formula & method & remark & result \\
\hline
InAs(110)/AgAlTe2(110) heterojunction, fit 2 & r2SCAN+rVV10 & this method missed its lab check & valence band offset Ev(InAs) − Ev(AgAlTe2) 0.13 eV; conduction band offset Ec(InAs) − Ec(AgAlTe2) -1.42 eV \\
F-43m CdS(110) on P-4m2 AlInP2(100) [zincblende (110)] & r2SCAN+rVV10 & not checked against measurements & valence band offset Ev(CdS) − Ev(AlInP2) -0.82 eV; conduction band offset Ec(CdS) − Ec(AlInP2) -1.10 eV \\
La2SiO5(100)/GdTaO4(010) heterojunction & r2SCAN+rVV10 with HSE06 band edges & 4f levels left out & valence band offset Ev(La2SiO5) − Ev(GdTaO4) 0.35 eV; conduction band offset Ec(La2SiO5) − Ec(GdTaO4) 0.99 eV \\
LaN(100)/SrTiN2(001) heterojunction & r2SCAN+rVV10 with HSE06 band edges & - & valence band offset Ev(LaN) − Ev(SrTiN2) 0.532 eV; conduction band offset Ec(LaN) − Ec(SrTiN2) -0.743 eV \\